DFT results

Calculations on YHfP2 in R-3m with DFT (r2SCAN) yield a bulk modulus B0 of 119 GPa.
With r2SCAN+rVV10, we obtain for melt-quenched amorphous (Hf0.75Si0.13Ge0.12)O2 (remark: a learned potential made the glass) a glass-limit thermal conductivity at room temperature from Cahill's formula of 0.91 W/m·K, a glass-limit thermal conductivity from Cahill's formula for T ≫ ΘD of 1.0 W/m·K, a longitudinal sound velocity of 4.67 km s⁻¹ and a shear sound velocity of 2.59 km s⁻¹.
Calculations on Na2BaCuV2O8 in C2/c, monoclinic with hybrid DFT (HSE06) yield a magnitude of the largest Cu magnetic moment within atomic spheres of 0.76 μB.
With B3LYP, we obtain for CrP4 in C2/c, monoclinic a computed band gap of 1.39 eV.
With DFT (r2SCAN), we obtain for Fe2Co5Ir in I4/mmm, tetragonal a color coordinate L* of 80, a color coordinate a* of 1, a b* of 1 and a C* value in CIELAB color space of 2.
Calculations on holes in Bi2TeO6 in Cmce, orthorhombic with r2SCAN with spin–orbit coupling yield a Seebeck coefficient at 900 K and a carrier concentration of 1e+18 cm⁻³ of 809 uV/K, a Seebeck coefficient at 900 K and a carrier concentration of 1e+19 cm⁻³ of 611 uV/K, a Seebeck coefficient at 900 K and a carrier concentration of 1e+20 cm⁻³ of 412 uV/K and a Seebeck coefficient at 900 K and a carrier concentration of 1e+21 cm⁻³ of 216 uV/K.
Calculations on Sc2AuAl3 in R-3m, rhombohedral with DFT (r2SCAN) yield an unscreened free-carrier plasma energy ħω_p of 4.82 eV, a minimum principal-axis bare plasma energy ħω_p,min of 4.65 eV, a lowest plasmon frequency of 15.09 eV, a localised surface plasmon Q factor (−ε1/ε2) for 633 nm light of 0.25, a solar absorptance αs (opaque) of 41 % and a fraction of daylight transmitted by a 10-nm-thick film of 30 %.
Calculations on CuMgHg2GaTe5 in C222_1, orthorhombic with r2SCAN+rVV10 yield a density ρ of 6.37 g/cm^3, a decomposition energy ΔEd (compound minus competing phases) of 27 meV/atom and a cohesive energy per atom of 2.67 eV atom⁻¹.
With DFT (r2SCAN), we obtain for LaRuGa5 in P4/mmm, tetragonal a formation energy per atom of -0.48 eV atom⁻¹.
With r2SCAN with HSE06 band edges, we obtain for a gallium substitutional on germanium (GaGe) in cristobalite-type GeO2 in P4_12_12, tetragonal (at the chemical potential limit most favorable to the defect) a formation energy ΔEf with the Fermi level at the center of the bandgap of 1.76 eV.
Calculations on Sc4GeAs3 in Pm-3m, cubic with DFT (r2SCAN) yield a N(EF) of 0.26 per eV per atom.
Calculations on TeAsCl in P3m1, trigonal with GLLB-SC yield a computed minimum direct band gap of 1.827 eV.
Calculations on Ba3La2MoO9 in P-3m1 with DFT (r2SCAN) yield a mh* (ab plane) of 1.7 m_e and a hole effective mass along the c axis of 2.1 m_e.
With DFT (r2SCAN), we obtain for Ag3RhF6 in P2_1/c, monoclinic a number of 4d electrons per silver atom in filled states of 9.9, a centre of gravity of the occupied Ag 4d states with respect to the top of the valence band of -1.42 eV, a number of 4d electrons per rhodium atom in filled states of 7.1, a centre of gravity of the occupied Rh 4d states with respect to the top of the valence band of -1.94 eV, a number of 2p electrons per fluorine atom in filled states of 5.6 and a centre of gravity of the occupied F 2p states with respect to the top of the valence band of -4.74 eV.
Calculations on the Mg2Cu3Si(10-11) surface in P6_3/mmc, hexagonal (top layer a half layer of MgCu, then Si) with DFT (r2SCAN) yield a workfunction of 4.31 eV.
With DFT (r2SCAN), we obtain for Sr2Ag3AuIn4 in P-4m2, tetragonal an unscreened free-carrier plasma energy ħω_p of 5.05 eV, a minimum principal-axis bare plasma energy ħω_p,min of 2.91 eV, a lowest plasmon frequency of 9.44 eV, a localised surface plasmon Q factor (−ε1/ε2) for 633 nm light of 1.3, a solar absorptance αs (opaque) of 28 % and a fraction of daylight transmitted by a 10-nm-thick film of 38 %.
With r2SCAN0, we obtain for rock-salt MgS in Fm-3m a shear modulus (isotropic average) of 59.1 GPa, a polycrystalline elastic modulus E of 143 GPa, an aggregate Poisson's ratio of 0.210, a C11 of 156 GPa, a C12 of 45.5 GPa and a C13 of 45.5 GPa.
With DFT (r2SCAN), we obtain for ScHf4N5 in Immm, orthorhombic a bulk modulus B0 of 269 GPa.
With DFT (r2SCAN), we obtain for the CaCu(010) surface in Cmcm, orthorhombic a workfunction of 2.45 eV.
With DFT (r2SCAN), we obtain for LiHfPd2 in Fm-3m, cubic a formation energy per atom of -0.61 eV atom⁻¹.
Calculations on Na3PaF7 in Cm with hybrid DFT (HSE06) yield a computed direct gap Eg^dir of 3.12 eV.
With hybrid DFT (HSE06), we obtain for NaFeAlH6 in P312, trigonal a lattice parameter a of 4.284 angstrom, a cell parameter along the c axis of 5.076 angstrom, a density ρ of 2.303 g/cm^3, a mean nearest-neighbour distance of 1.682 angstrom, a minimum distance from Fe to its nearest neighbors of 1.594 angstrom and a maximum distance from Fe to its first-shell neighbors of 1.594 angstrom.
With DFT (PBEsol), we obtain for HfMn4Zn in F-43m a formation energy per atom of -0.11 eV atom⁻¹.
With r2SCAN+rVV10, we obtain for the (10-1) surface of CaYCuTe3 in P21/m (ending in Ca over Te, from the bulk band edges) a surface electron affinity χ of 3.28 eV.
With rev-vdW-DF2, we obtain for a sheet of CdBr2 (two layers, turned 180°, Br over Br) an ionization potential (IP) of 7.35 eV.
Calculations on the GdAuSn(10-12) surface in P6_3mc, hexagonal (top layer Sn, then Gd2Au) with DFT (r2SCAN) yield a workfunction of 3.78 eV.
With DFT (r2SCAN), we obtain for D023 Cu3Zn a Cu-3d N(EF) per eV per Cu atom of 0.073 and a Zn-3d N(EF) per eV per Zn atom of 0.007.
With r2SCAN+rVV10, we obtain for InSn2Te4 in I-42d, tetragonal an ε2 at 3 eV excluding the intraband (Drude) term of 19 and an ε2 at 5 eV excluding the intraband (Drude) term of 7.4.
Calculations on Sr6BiO8 in Fm-3m, cubic with DFT (r2SCAN) yield a net spin moment μS from a spin-orbit calculation of 0.53 μB per formula unit.
With DFT (r2SCAN), we obtain for the cubic Laves phase EuPt2(110) surface (top layer a half layer of Pt, then EuPt) a sphere-integrated magnetisation of the outermost europium atoms of 6.79 μB.
Calculations on AgCoO2 in P6_3/mmc, hexagonal with r2SCAN+U+rVV10 yield a G of 59 GPa and a Young's modulus E of 160 GPa.
With r2SCAN+D4, we obtain for AlGePo in R-3m a bulk modulus B0 of 28 GPa.